Computed values

r2SCAN meta-GGA predicts that the (11-23) surface of Si2B7P7 (R3m) has a surface energy per unit area of 1.74 J m⁻².
HSE06 hybrid DFT gives a (101̄0)-oriented NiRu₅ surface (No. 155) (film thickness 6.6 Å) (remark: doubtful: it includes the strain energy of another functional's geometry) a surface energy per unit area of 3.35 J m⁻².
DFT (PBEsol) gives a (010)-oriented MnCuSrSe₃ surface (No. 11) (film thickness 3.9 Å) a surface energy per unit area of 0.35 J m⁻².
r²SCAN+rVV10 predicts that a (0001)-oriented Mg₅BaAs₄ surface (No. 164) has a surface energy per unit area of 0.63 J m⁻².
r2SCAN meta-GGA predicts that the (11-1) surface of Cu2In2Se3S (C2) has a surface energy per unit area of 0.43 J m⁻².
PET-OMat-S (machine-learned potential) predicts that a (110)-oriented Ga₂PSb surface (No. 122) (film thickness 16.3 Å) has a surface energy per unit area of 0.54 J m⁻².
vdW-DF2 predicts that a (110)-oriented In₂GeSTe₂ surface (No. 107) (film thickness 11.8 Å) (remark: doubtful: it includes the strain energy of another functional's geometry) has a surface energy per unit area of 0.07 J m⁻².
r²SCAN+rVV10 predicts that a (021)-oriented Fe₇Ge surface (No. 12) has a surface energy per unit area of 2.69 J m⁻².
r²SCAN+rVV10 predicts that a (112̄0)-oriented NbRaO₃ surface (No. 194) has a surface energy per unit area of 1.33 J m⁻².
HSE06 hybrid DFT predicts that the (100) surface of SrNbIr (P4/nmm) (4.5 Å film) (remark: doubtful: it includes the strain energy of another functional's geometry) has a surface energy per unit area of 1.26 J m⁻².
RPBE gives the (1-11) surface of Pd4Ge (P-1) a surface energy per unit area of 0.92 J m⁻².
r2SCAN meta-GGA gives a (103)-oriented Al₂CaSiN₄ surface (No. 121) a surface energy per unit area of 2.14 J m⁻².
DFT (PBEsol) predicts that a (0001)-oriented AlZn₃V₃ surface (No. 176) (film thickness 10.9 Å) has a surface energy per unit area of 1.83 J m⁻².
r2SCAN meta-GGA predicts that the (21-30) surface of Zr3W2GaC4 (P63/mmc) has a surface energy per unit area of 2.39 J m⁻².
r2SCAN meta-GGA gives the (10-1) surface of Hf2NiP (P21/m) (ending in NiP over 2 Hf) a surface energy per unit area of 1.90 J m⁻².
r2SCAN meta-GGA gives the (213̄0) facet of zincite (ZnO) (outermost layer ZnO, subsurface ZnO) a surface energy per unit area of 1.18 J m⁻².